Calculated properties

[DFT-PBEsol] Na12BeTe3F8 [I-43m]: fraction of the positive contribution to thermal expansion canceled by modes with negative Grüneisen parameters at room temperature (PBEsol) = 0.0 %